With r²SCAN-L, we obtain for Cu4Si5S8 in I-4m2 a mean shielding of ²⁹Si of 312 ppm and a spread of ²⁹Si's shielding between its sites of 140 ppm.